Computed values

| crystal | symmetry | theory | remark | result |
|---|---|---|---|---|
| ScMgAl | P63/mmc | r2SCAN meta-GGA | - | cell volume 120.4 Å³; number of formula units Z 2 |
| Ta3Ni4 | I4/mmm | EAM (force field) | doubtful: it relaxed to a cell whose proportions differ from the given one's by over 8% | cell volume (14 atoms) 189.6 Å³; volume per atom 13.54 Å³ |
| Al₂LaBaGe₂ | Pmm2 | DFT (PBE) | - | cell volume (Z = 1) 156.0 Å³ |
| Pt5Cu | Pm | DFT (PBEsol) | - | cell volume 87.43 Å³; number of atoms in the cell 6 |
| CsFrAt₂ | P4/mmm | r2SCAN meta-GGA | - | cell volume (4 atoms) 215.7 Å³ |
| In₂AlSc₅N₈ | P2 | SevenNet-0 (machine-learned potential) | - | cell volume (16 atoms) 183.3 Å³; volume per atom 11.46 Å³ |
| LiNCO | R3̄ | DFT (PBEsol) | - | cell volume (hexagonal axes, 72 atoms) 939.5 Å³ |
| Rh₄Sc₃Ge₄ | Immm | r2SCAN meta-GGA | - | cell volume 361.9 Å³; number of formula units Z 2 |
| V7SbO20 | P1 | r2SCAN+rVV10 | - | cell volume (28 atoms) 287.3 Å³ |
| CaSrGe | Pnma | r2SCAN meta-GGA | - | cell volume 365.5 Å³; number of atoms in the cell 12 |
| In₅C₃ | P3̄m1 | r2SCAN meta-GGA | - | cell volume 151.0 Å³; number of atoms in the cell 8; volume per atom 18.87 Å³ |
| Ga₄InP₂As₃ | Imm2 | DFT (PBEsol) | - | cell volume 451.2 Å³; number of formula units Z 2; volume per atom 22.56 Å³ |
| SbInO₃ | Cm | HSE06 hybrid DFT | - | cell volume 158.6 Å³; number of atoms in the cell 10; volume per atom 15.86 Å³ |
| GaInS₂ | P3m1 | MACE-MPA-0+D3(BJ) (machine-learned potential) | - | cell volume 193.7 Å³; number of atoms in the cell 8; volume per atom 24.21 Å³ |
| AlB2-type chromium diboride | - | DFT (PBEsol) | - | cell volume (Z = 1) 22.41 Å³ |
| Fe₅Si₃ | P6₃/mcm | PET-OMat-S (machine-learned potential) | - | cell volume 181.1 Å³; number of atoms in the cell 16; volume per atom 11.32 Å³ |
| PrRbTe₂ | R3̄m | SevenNet-0 (machine-learned potential) | - | cell volume (hexagonal axes, 12 atoms) 490.3 Å³; volume per atom 40.86 Å³ |
| TaRhSb | F-43m | r2SCAN meta-GGA | - | cell volume (12 atoms) 235.8 Å³ |
| MgSiSb2 | Pna21 | PET-OMat-S (machine-learned potential) | - | cell volume (16 atoms) 497.1 Å³; volume per atom 31.07 Å³ |
| MgTl2SnS4 | I-42m | HSE06 hybrid DFT | - | cell volume (16 atoms) 415.8 Å³ |
| GeSiBi₂Cl₂ | Pmm2 | r2SCAN+D3(BJ) | - | cell volume 183.3 Å³; number of formula units Z 1 |
| bcc elemental tantalum | - | r2SCAN meta-GGA | - | cell volume (2 atoms) 36.19 Å³ |
| Ca3Ga3Sn2O12 | Ia-3d | r2SCAN meta-GGA | - | cell volume 1998 Å³; number of atoms in the cell 160; volume per atom 12.49 Å³ |
| InB₄PSbAs₃ | P1 | r2SCAN meta-GGA | - | cell volume 163.7 Å³; number of atoms in the cell 10 |